First-principles data

r2SCAN meta-GGA run on orthorhombic Ni₃CoHf₄ (space group Pmm2, no. 25) finished: field gradient Vzz (Co) = 5.83 ×10²¹ V/m², field gradient's asymmetry (Co) = 0.34, quadrupole coupling size (Co) = 59.2 MHz, highest NQR line (Co) = 12.5 MHz
r²SCAN shifted to the HSE06 gap run on orthorhombic LaBO₃ (space group Cmcm, no. 63) finished: refractive index at long wavelengths = 1.81, electronic permittivity = 3.29, refractive index at 589 nm = 1.83, birefringence at long wavelengths = 0.006, birefringence at 589 nm = 0.006, Abbe number = 57 [experimental value: LaBO3 (Pnma): refractive index = 1.882 (at 589 nm, greatest principal value)]